Simulation summary

Al4CuSi [No. 166], same cell size and shape as PtAl4Si
functional: HSE03
remark: doubtful: the k-mesh, or the interpolation on it, may be too coarse
electronic density of states near the Fermi level (within about 0.2 eV): 0.301 states/eV per atom

CuTiZr [No. 129]
functional: DFT (r2SCAN)
electronic density of states near the Fermi level (within about 0.2 eV): 0.622 states/eV per atom
directionally averaged bare plasma frequency: 3.529 eV
ħω_p,ab: 3.840 eV
ħω_p,c: 2.806 eV
orientationally averaged ρλ figure of merit: 15.17 10⁻¹⁶ Ω m²
ρ0λ within the basal plane: 12.89 10⁻¹⁶ Ω m²

SrMgCuZn [R3m]
functional: DFT-PBEsol
electronic density of states near the Fermi level (within about 0.2 eV): 0.507 states/eV per atom
average Fermi velocity: 6.323 10⁵ m/s
Hill-averaged shear modulus GH: 17.24 GPa
Hill-averaged Young's modulus: 45.06 GPa
C11: 84.19 GPa
C12: 41.45 GPa

CdNb4C2As [No. 187]
functional: DFT (r2SCAN)
electronic density of states near the Fermi level (within about 0.2 eV): 0.324 states/eV per atom

Ta [No. 229]
functional: WC
electronic density of states near the Fermi level (within about 0.2 eV): 1.369 states/eV per atom
average Fermi velocity: 5.890 10⁵ m/s

Ir2MnTa [No. 119]
functional: DFT (LDA)
remark: not the ground state
electronic density of states near the Fermi level (within about 0.2 eV): 0.878 states/eV per atom
average Fermi velocity: 2.884 10⁵ m/s
spin polarisation in the vicinity of the Fermi level: 11.94 %
maximum local spin moment: 2.337 μB

Sc6TeSe [Amm2], +2% biaxial strain in the (001) plane
functional: DFT (LDA)
remark: doubtful: the average over energy may be far from the value at the Fermi level itself, and can even change the other way
electronic density of states near the Fermi level (within about 0.2 eV): 1.260 states/eV per atom

ZrTiGe2Si2 [C2/m]
functional: DFT-PBEsol
electronic density of states near the Fermi level (within about 0.2 eV): 0.596 states/eV per atom
Hill-averaged shear modulus GH: 81.85 GPa
Hill-averaged Young's modulus: 202.1 GPa
directionally averaged bare plasma frequency: 5.635 eV
orientationally averaged ρλ figure of merit: 10.21 10⁻¹⁶ Ω m²
Hill-averaged Poisson ratio: 0.234

SnGe4C [No. 119], (001) in-plane biaxial strain of +1.5%
functional: PBEsol+SOC
remark: doubtful: the average over energy may be far from the value at the Fermi level itself, and can even change the other way
electronic density of states near the Fermi level (within about 0.2 eV): 0.210 states/eV per atom

B2 InPd, (110) in-plane biaxial strain of +2.4%
functional: DFT (r2SCAN)
electronic density of states near the Fermi level (within about 0.2 eV): 0.331 states/eV per atom
average Fermi velocity: 10.70 10⁵ m/s
E_strain: 9.940 meV/atom
half-trace of the in-plane stress tensor (compression negative): 3.982 GPa

Y2Ge3 [No. 71]
functional: optB88-vdW
electronic density of states near the Fermi level (within about 0.2 eV): 0.368 states/eV per atom

Mo4W5Ta [No. 123], +3% biaxial strain parallel to (001), zero out-of-plane strain
functional: DFT-PBEsol
remark: doubtful
electronic density of states near the Fermi level (within about 0.2 eV): 0.561 states/eV per atom